We ran DFT-PBEsol on ordered Ga0.5Al0.5P0.75Sb0.25 (space group Amm2) and found that its VRH shear modulus G is 42.01 GPa, its isotropic Young's modulus in the Voigt–Reuss–Hill (VRH) scheme is 105.9 GPa, its Voigt-Reuss-Hill Poisson ratio ν_VRH is 0.261, its empirically predicted hardness HV is 6.344 GPa and its longitudinal sound velocity vl (polycrystalline) is 5.841 km s⁻¹.
We ran DFT-r2SCAN on the intermetallic YbMo2Al4(101) surface (space group I4/mmm) (top layer 2 Al, then Mo) and found that its direction-averaged surface stress (tensile positive) is 1.9 N/m.
We ran DFT-r2SCAN on Pd2PtAgB (space group P4/mmm) and found that its (ρλ)_max (worst transport axis) is 65.5 ×10⁻¹⁶ Ω m².
When Bi2O2(SO4) (space group C2/c) is calculated with DFT-r2SCAN, the hull distance is 0.0 meV/atom, the E_coh is 4.21 eV/atom, the crystallographic density Dx is 7.68 g/cm^3 and the DFT+SOC formation energy is -1.366 eV/atom.
We ran HSE06+SOC on mobile holes (h⁺) in intermetallic ZrIrBi (space group F-43m) and found that its thermoelectric power (TEP) at 600 K with doping of 1e+18 per cubic centimetre is 580 uV/K, its thermoelectric power (TEP) at 600 K with doping of 1e+19 per cubic centimetre is 384 uV/K, its thermoelectric power (TEP) at 600 K with doping of 1e+20 per cubic centimetre is 200 uV/K and its thermoelectric power (TEP) at 600 K with doping of 1e+21 per cubic centimetre is 92 uV/K.
When TaNb4V (space group P-3m1) is calculated with DFT-r2SCAN, the (ρλ)_max (worst transport axis) is 9.88 ×10⁻¹⁶ Ω m² and the degree of spin polarization of the current is 7 %.
When the lead tantalum fluoride PbTaF7 (space group P21/m) is calculated with DFT-r2SCAN, the highest phonon frequency ω_max is 661 cm^-1, the highest zone-centre LO frequency is 661 cm^-1, the ⟨ωph⟩ is 271 cm^-1, the Debye temperature from the mean phonon frequency is 519 K, the maximum phonon gap is 62 cm^-1 and the zero-point energy is 50.3 meV/atom.
When a zinc substitutional on tantalum in wolframite indium tantalate (space group P2/c) (1 out of 4) is calculated with DFT-r2SCAN, the lattice parameter a is 4.802 Å, the unit-cell parameter b is 5.835 Å, the c is 5.196 Å, the average nearest-neighbor distance at the 6-coordinate dopant site is 2.037 Å and the relative change in volume per atom is 0.354 %.
When Ca2Sn (space group Pnma) is calculated with DFT-HSE06, the calculated min. direct gap is 0.44 eV, the crystallographic density Dx is 3.41 g/cm^3 and the formation energy with respect to competing phases is -58 meV/atom. When it is measured, the band gap is 0.9 eV (298 K) and the density is 3.47 g/cm³ (single crystal, 273 K).
We ran DFT-r2SCAN on intermetallic Mn2Au8Zn (space group C2/m) and found that its absolute value of the spin moment μS at the Mn site (SOC included) is 4.24 μ_B.
We ran DFT-r2SCAN on Ca5Y3Mn3Ti5O24 (space group P1) and found that its maximum local magnetic moment is 3.20 μ_B, its magnetization is 0.00 T and its min(E_non-FM) − EFM is -6 meV per magnetic atom.
When ditantalum silicide (space group I4/mcm) is calculated with DFT-PBEsol, the ΔHf is -0.60 eV/atom. Measurements on Ta2Si (I4/mcm) find a formation enthalpy of -126 kJ/mol (298 K).
We ran DFT (LDA) on indium(III) chloride (space group C2/m) and found that its volume is 24.9 Å³/atom.
When ordered BaTe0.75Se0.25 (space group Pmmm) is calculated with r²SCAN+rVV10, the average vibrational frequency of the barium atoms is 82 cm^-1, the average vibrational frequency of the tellurium atoms is 85 cm^-1 and the average vibrational frequency of the selenium atoms is 95 cm^-1.
We ran DFT-r2SCAN on intermetallic VCu4Zn5 (space group P4/mmm) and found that its plasma energy ħω_p is 5.67 eV, its RMS Fermi velocity is 7.67 ×10⁵ m/s, its resistivity–mean free path product (ρλ) is 12.7 ×10⁻¹⁶ Ω m², its min. plasma freq. is 3.65 eV, its largest principal plasma frequency is 6.44 eV and its best-axis ρλ is 10.4 ×10⁻¹⁶ Ω m².
When a configurationally random alloy of CuB0.875In0.125Se2 (space group I-42d) is calculated with DFT-HSE06, the calculated Eg (with SOC) is 2.37 eV.